Simulation summary

- MgTa<sub>2</sub>Ir<sub>2</sub> (P4/mbm): r²SCAN electrons outside the atoms per formula unit 0.08
- Ca5Pd2Ag (I4/mcm): r²SCAN electrons outside the atoms per formula unit 0.07
- Ca<sub>12</sub>Ni<sub>6</sub>Ga (Im-3): r²SCAN electrons outside the atoms per formula unit 0.87
- Ba<sub>3</sub>Ca<sub>5</sub> (R-3m): r²SCAN electrons outside the atoms per formula unit 0.26
- Y<sub>6</sub>AgIn<sub>2</sub> (P4<sub>2</sub>/mnm): r²SCAN electrons outside the atoms per formula unit 0.21
- Ca<sub>6</sub>Ni<sub>2</sub>Ag (Immm): r²SCAN electrons outside the atoms per formula unit 0.86
- YMg<sub>11</sub>Au (C2/m): r²SCAN electrons outside the atoms per formula unit 4.35